According to r²SCAN, Na3Rh2US6 (space group C2/m, No. 12) has a NN Rh–S separation of 2.44 angstrom, a NN U–S separation of 2.70 angstrom and a NN Na–S separation of 2.72 angstrom.
According to r2SCAN+rVV10, Li3CmI6 (space group C2, No. 5) has a NN Li–I separation of 2.94 angstrom and a shortest Cm–I bond length of 3.07 angstrom.
According to r²SCAN, LaMgSn2 (space group I-42m) has a nearest-neighbour Sn–Sn distance of 2.94 angstrom, a NN Mg–Sn separation of 3.06 angstrom and a NN La–Sn separation of 3.27 angstrom.
At the r2SCAN+U+rVV10 level, BiMnCl6 (space group C2, No. 5) shows a NN Mn–Cl separation of 2.28 angstrom and a NN Bi–Cl separation of 2.64 angstrom.
According to r²SCAN, Dy3Ni6Si2 (space group Im-3m) has a NN Ni–Si separation of 2.39 angstrom and a NN Dy–Ni separation of 2.79 angstrom.
According to r²SCAN, gamma-lithium iodate has a NN I–O separation of 1.80 angstrom and a NN Li–O separation of 1.96 angstrom.
At the r²SCAN level, NiCo4VS8 (space group R3m, No. 160) shows a NN Ni–S separation of 2.11 angstrom, a NN V–S separation of 2.19 angstrom and a NN Co–S separation of 2.21 angstrom.
At the r²SCAN level, Sr2LaNbN4 (space group Pmn21) shows a NN Nb–N separation of 1.92 angstrom, a NN La–N separation of 2.30 angstrom and a NN Sr–N separation of 2.42 angstrom.